{"formula": "Immm K2PtS2(011)/Fd-3m Si(110) junction", "xc": "r²SCAN+rVV10", "work of separation [J/m²]": 0.329, "shortest distance across [Å]": 3.34, "interface dipole [eV]": -1.87}
{"formula": "Im-3m W(110)/R-3m PdCoO2(01-12) junction", "xc": "r²SCAN+rVV10", "work of separation [J/m²]": 3.76, "shortest distance across [Å]": 1.97, "contact potential [eV]": 0.0495}
{"formula": "P4_2/nmc HfO2(100)/C2/c GdNbO4(010) junction", "xc": "r²SCAN+rVV10", "work of separation [J/m²]": 1.53, "shortest distance across [Å]": 2.16, "interface dipole [eV]": -0.357}
{"formula": "P-6m2 MoP(10-10)/P4/nmm BaHBr(001) junction", "xc": "r²SCAN+rVV10", "remark": "this method failed a lab check: work of separation", "work of separation [J/m²]": 0.308}
{"formula": "P-62m TaN(10-11)/I-43d Bi4Si3O12(100) junction", "xc": "r²SCAN+rVV10", "remark": "this method failed a lab check: work of separation", "work of separation [J/m²]": 2.09}
{"formula": "Fm-3m LiF(100)/Pm-3m BaZrO3(100) junction", "xc": "r²SCAN+rVV10", "work of separation [J/m²]": 0.651, "shortest distance across [Å]": 2.14, "interface dipole [eV]": -0.507}
{"formula": "Fd-3m LaNi2(100)/Cmc2_1 MoP2(010) junction", "xc": "r²SCAN+rVV10", "work of separation [J/m²]": 2.82, "shortest distance across [Å]": 2.16, "contact potential [eV]": -2.48}
{"formula": "P63/mmc SrCuAs(0001) on R-3m Bi2Te2Se(0001)", "xc": "r²SCAN+rVV10", "work of separation [J/m²]": 0.80, "shortest distance across [Å]": 3.39}